## monoclinic C6H2CdN2O4 (space group P2_1/c, #14)
r²SCAN+rVV10 results
energy above hull: 202 meV/atom
cohesive energy: 5.43 eV/atom
density: 2.86 g/cm³

## rhombohedral CaReF6 (space group R-3, #148), (11-20) biaxial strain, ε = -1%
DFT-LDA results
theoretical band gap: 1.09 eV

## CaNbAl11 (space group C2/m)
DFT (r2SCAN) results
elastic constant (C46): 4.2 GPa

## L12 HfPt3 (space group Pm-3m)
DFT (r2SCAN) results
shear modulus: 119 GPa
Young's modulus: 309 GPa
Poisson ratio: 0.29
density: 19.7 g/cm³
hydrostatic bulk modulus: 252 GPa
universal anisotropy index: 0.17

## TaMo (space group Pm-3m), (110) surface
r²SCAN+rVV10 results
work function: 4.77 eV

## rhombohedral In6GaSb2As5 (space group R3m, #160)
DFT (r2SCAN) results
lowest optical phonon at the zone centre (negative if imaginary): 24.01 cm⁻¹
mean lattice thermal conductivity at 300 K: 13.03 W/(m K)
lattice thermal conductivity across the c axis at 300 K: 14.05 W/(m K)
mean lattice thermal conductivity at 300 K with a single isotope of each element: 13.08 W/(m K)

## monoclinic Zr2CoNi (space group P2_1/m, #11)
DFT (r2SCAN) results
nearest neighbours (Zr–Co): 2.63 Å
nearest neighbours (Zr–Ni): 2.66 Å

## Cr3Si-type Nb3Si
PBEsol+DMFT results
largest lasting moment of a d shell in the paramagnet: 0.138 μB
largest instantaneous moment of a d shell: 1.726 μB
mass enhancement of the quasiparticles: 1.114

## KCl(100) (Fm-3m) grown on ZnSnSb2(100) (I-42d)
r²SCAN+rVV10 results
work of separation: 0.115 J/m²
shortest distance across: 3.56 Å
interface dipole: -0.152 eV

## tetragonal Mg2Ir5SiB2 (space group P4/mbm, #127)
DFT (r2SCAN) results
unscreened plasma energy of free electrons: 3.99 eV
least unscreened plasma energy over polarisations: 3.33 eV
sunlight absorbed by an opaque piece: 51 %
daylight through a 10 nm film: 29 %
width of hyperbolic range: 0.00 eV
mean interband ε2 from 800 to 2500 nm: 22

## tetragonal AgGa3As2Se2 (space group P-4m2, #115)
hybrid DFT (HSE06) results
theoretical band gap: 0.99 eV

## hexagonal CaCoOS (space group P6_3mc, #186)
r²SCAN shifted to the HSE06 gap results
refractive index at 589 nm (across c): 2.33
refractive index at 589 nm (along c): 2.11

## monoclinic Sr4MgRh (space group C2/c, #15)
DFT (r2SCAN) results
theoretical band gap: 0.00 eV

## orthorhombic NaNO2 (space group Imm2, #44)
DFT (PBEsol) results
energy of formation: -0.95 eV/atom
experimental value: formation enthalpy -358.7 kJ/mol (298 K)

## monoclinic Pt2SnS6 (space group C2/m, #12), Sb at the Sn position (SbSn)
hybrid DFT (HSE06) results
transition level above valence band (+1/0): 1.47 eV
transition level below conduction band (+1/0): 0.46 eV
transition level above valence band (0/-1): 1.91 eV
transition level below conduction band (0/-1): 0.01 eV

## monoclinic Tl2CuMnCl6 (space group C2/m, #12), parallel spin configuration
DFT (r2SCAN) results
largest spin moment on one atom: 4.121 μB

## cubic BN (space group F-43m, #216), uniaxial [001] strain of +2.4%
HSE06+BSE results
refractive index at 589 nm with excitons: 2.255
experimental value: unstrained BN (cubic (zincblende), F-43m): refractive index 2.117 (at 589 nm, 300 K)

## triclinic BiXeF9 (space group P-1, #2)
r²SCAN + spin-orbit coupling results
r2SCAN gap with the coupling: 2.74 eV

## monoclinic C4H8N6 (space group P2_1/c, #14)
r²SCAN+rVV10 shifted to the HSE06 gap results
refractive index at 589 nm (at 25° from a): 1.58
refractive index at 589 nm (at 16° from c): 1.82
refractive index at 589 nm (along b): 1.87

## monoclinic LaZnB5O10 (space group P2_1/c, #14)
DFT (r2SCAN) results
mean Bader basin volume (La): 17.2 Å³
mean Bader basin volume (Zn): 9.5 Å³
mean Bader basin volume (B): 1.3 Å³
mean Bader basin volume (O): 12.6 Å³

## CaAu2SnS4 (space group I222)
r²SCAN + spin-orbit coupling results
undoped Seebeck coefficient (a, 900 K): -556 μV/K
undoped Seebeck coefficient (b, 900 K): -49 μV/K
undoped Seebeck coefficient (c, 900 K): 317 μV/K

## BaMn2Ru4O11 (space group C2/c)
r²SCAN+U results
elastic constant (C44): 67.4 GPa
elastic constant (C55): 73.8 GPa
elastic constant (C66): 66.9 GPa
elastic constant (C15): 3.5 GPa
elastic constant (C25): 10.6 GPa
elastic constant (C35): -0.9 GPa

## orthorhombic Tl3Mg2Br7 (space group Cmmm, #65)
r²SCAN+rVV10 results
volume: 29.6 Å³/atom

## Mo1.5W0.5B (space group I4/mcm), random alloy
DFT (r2SCAN) results
remark: The cell didn't keep the structure that is given, since the atoms of one kind of site moved 0.18 Å together, so its values are those of a distorted form
energy of formation: -0.32 eV/atom